First-principles data

Compound	Space group	Method	Remark	Result
trigonal Ce3Al4Si6	P-3m1, trigonal	r²SCAN	the magnetic order is undecided	maximum magnetic moment on an individual atom 1.00 μB; saturation magnetization 0.13 T; spin polarization ratio at the Fermi energy (absolute value) 21 %; magnetic energy difference ΔE = E_other − EFM (lowest-energy other order) 1 meV per magnetic atom
ZrFeAl4	Cmme	r²SCAN	-	maximum magnetic moment on an individual atom 2.22 μB; saturation magnetization 0.00 T; spin polarization ratio at the Fermi energy (absolute value) 0.00 %; magnetic energy difference ΔE = E_other − EFM (lowest-energy other order) -23 meV per magnetic atom
orthorhombic Bi3O4	P222, orthorhombic	r2SCAN+rVV10	-	maximum magnetic moment on an individual atom 0.10 μB
Cd3NpO6	R-3	r²SCAN	the magnetic order is undecided	maximum magnetic moment on an individual atom 1.04 μB; saturation magnetization 0.00 T; magnetic energy difference ΔE = E_other − EFM (lowest-energy other order) 0.0 meV per magnetic atom
orthorhombic YCrMoN4	Cmcm, orthorhombic	r²SCAN	-	maximum magnetic moment on an individual atom 1.99 μB; saturation magnetization 0.00 T; spin polarization ratio at the Fermi energy (absolute value) 0.00 %; magnetic energy difference ΔE = E_other − EFM (lowest-energy other order) -10 meV per magnetic atom
monoclinic Co3Ir2Ga4Al	C2/m, monoclinic	r²SCAN	-	maximum magnetic moment on an individual atom 0.93 μB; saturation magnetization 0.00 T; spin polarization ratio at the Fermi energy (absolute value) 0.00 %; magnetic energy difference ΔE = E_other − EFM (lowest-energy other order) -27 meV per magnetic atom
trigonal SrOs2O6	P-31m, trigonal	r²SCAN	-	maximum magnetic moment on an individual atom 1.19 μB; saturation magnetization 0.00 T; magnetic energy difference ΔE = E_other − EFM (lowest-energy other order) -249 meV per magnetic atom
monoclinic Cr4Si3	C2/m, monoclinic	r²SCAN	-	maximum magnetic moment on an individual atom 2.87 μB; saturation magnetization 0.31 T; spin polarization ratio at the Fermi energy (absolute value) 21 %
tetragonal Mn2FeN3	I4/mmm, tetragonal	r²SCAN	-	maximum magnetic moment on an individual atom 3.38 μB; saturation magnetization 0.00 T; spin polarization ratio at the Fermi energy (absolute value) 0.00 %; magnetic energy difference ΔE = E_other − EFM (lowest-energy other order) -68 meV per magnetic atom
Sc4ZrN2	Immm	r²SCAN	-	maximum magnetic moment on an individual atom 0.83 μB; saturation magnetization 0.00 T; spin polarization ratio at the Fermi energy (absolute value) 0.00 %; magnetic energy difference ΔE = E_other − EFM (lowest-energy other order) -11 meV per magnetic atom
tetragonal Ti2WO6	P42/mnm, tetragonal	r2SCAN+U	-	maximum magnetic moment on an individual atom 0.88 μB; saturation magnetization 0.00 T; magnetic energy difference ΔE = E_other − EFM (lowest-energy other order) -8 meV per magnetic atom
orthorhombic TiFeAl	Pnma, orthorhombic	r²SCAN	-	maximum magnetic moment on an individual atom 2.48 μB; saturation magnetization 0.53 T; spin polarization ratio at the Fermi energy (absolute value) 11 %; magnetic energy difference ΔE = E_other − EFM (lowest-energy other order) 7 meV per magnetic atom
Zr3Fe4Si4	Immm	r²SCAN	-	maximum magnetic moment on an individual atom 2.22 μB; saturation magnetization 0.00 T; spin polarization ratio at the Fermi energy (absolute value) 0.00 %; magnetic energy difference ΔE = E_other − EFM (lowest-energy other order) -24 meV per magnetic atom
tetragonal La2MnIrN4	P4/mmm, tetragonal	r²SCAN	-	maximum magnetic moment on an individual atom 2.31 μB; saturation magnetization 0.00 T; spin polarization ratio at the Fermi energy (absolute value) 0.00 %; magnetic energy difference ΔE = E_other − EFM (lowest-energy other order) -13 meV per magnetic atom
monoclinic CuMg2V2O8	P21/c, monoclinic	r²SCAN	the magnetic order is undecided	maximum magnetic moment on an individual atom 0.67 μB; saturation magnetization 0.08 T; magnetic energy difference ΔE = E_other − EFM (lowest-energy other order) 0.0 meV per magnetic atom
tetragonal Cr7N	I4/mmm, tetragonal	r²SCAN	-	maximum magnetic moment on an individual atom 2.49 μB; saturation magnetization 0.00 T; spin polarization ratio at the Fermi energy (absolute value) 0.00 %